Calculations on orthorhombic VNbRu2O8 (space group Immm) with DFT-r2SCAN (remark: doubtful) yield a volume of the unit cell of 257.5 Å³ and a number of atoms in the cell of 24.

With PET-OMAD-S (machine-learned potential), we obtain for InGaAsBi (space group Pmm2) a volume of the conventional unit cell (4 atoms) of 119.2 Å³.

Calculations on orthorhombic AgPS (space group Pnma) with r2SCAN+rVV10 yield a unit-cell volume (Z = 4) of 245.2 Å³.

With DFT-HSE06, we obtain for hexagonal InCu3Sb (space group P-6m2) a unit cell volume of 89.35 Å³ and a number of formula units Z of 1.

Calculations on trigonal SnInAu (space group P3m1) with DFT-PBE yield a unit cell volume of 75.16 Å³ and a number of atoms in the cell of 3.

Calculations on tetragonal Ir2SrSiGe (space group I4mm) with DFT-r2SCAN yield a unit-cell volume of 185.0 Å³ and a number of formula units Z of 2.

Calculations on orthorhombic NbMoTaVO8 (space group Cmm2) with DFT-PBE yield a cell volume V of 278.3 Å³, a number of atoms in the cell of 24 and a volume per atom of 11.59 Å³.

With MACE-MPA-0 (machine-learned potential), we obtain for rhombohedral GaIn2ScO6 (space group R3) a unit cell volume (hexagonal axes, 30 atoms) of 362.4 Å³.

Calculations on Si5Ge3Sn2 (space group R3m) with DFT-PBEsol yield a conventional cell volume (hexagonal axes) of 695.7 Å³ and a number of formula units Z of 3.

With DFT-r2SCAN, we obtain for monoclinic GaAl3N2AsP (space group Cm) a unit cell volume of 246.4 Å³ and a number of atoms in the cell of 16.

With DFT-r2SCAN, we obtain for rhombohedral AuPd (space group R-3m) a unit-cell volume (hexagonal axes) of 97.45 Å³ and a number of formula units Z of 3.

Calculations on monoclinic PdRaN2 (space group P2/m) with DFT-r2SCAN yield a unit cell volume (4 atoms) of 85.36 Å³ and a volume per atom of 21.34 Å³.

Calculations on monoclinic Sr2P2O7 (strontium pyrophosphate) (space group C2/m) with DFT-r2SCAN yield a volume of the conventional unit cell (Z = 2) of 324.3 Å³.

Calculations on chalcopyrite AgAlSe2 (space group I-42d) with DFT-HSE06 yield a unit cell volume (16 atoms) of 396.8 Å³ and a volume per atom of 24.80 Å³.

With rev-vdW-DF2, we obtain for trigonal Ga2In2P3Sb (space group P3m1) a conventional cell volume of 203.1 Å³ and a number of formula units Z of 1.

With PET-OMat-S (machine-learned potential), we obtain for tetragonal AlPrO2S (space group P4/mmm) a unit cell volume (Z = 1) of 70.53 Å³.

With DFT-HSE06, we obtain for monoclinic IrSn10Mg6SbO30 (space group Cm) a cell volume (Z = 2) of 1232 Å³ and a volume per atom of 12.83 Å³.

Calculations on SnSi3C4 (space group P-43m) with DFT (LDA) yield a unit cell volume of 89.76 Å³ and a number of formula units Z of 1.

Calculations on cubic Nb2PbBaO6 (space group Fm-3m) with MACE-MPA-0 (machine-learned potential) yield a cell volume V of 567.7 Å³ and a number of atoms in the cell of 40.

With SevenNet-l3i5 (machine-learned potential), we obtain for trigonal RhSrKF6 (space group P312) a unit cell volume of 154.8 Å³, a number of atoms in the cell of 9 and a volume per atom of 17.20 Å³.

With DFT-PBEsol, we obtain for Cs2CdPbBr6 (space group Fm-3m) a volume of the conventional unit cell of 1461 Å³ and a number of atoms in the cell of 40.

Calculations on monoclinic barium bismuthate (space group C2/m) with DFT-r2SCAN yield a volume of the conventional unit cell of 331.4 Å³, a number of formula units Z of 4 and a volume per atom of 16.57 Å³.

Calculations on rosiaite (lead metaantimonate) with DFT-PBE yield a cell volume (9 atoms) of 136.4 Å³.

Calculations on GdNpTe4 (space group P4mm) with DFT-r2SCAN yield a unit-cell volume of 181.0 Å³, a number of atoms in the cell of 6 and a volume per atom of 30.17 Å³.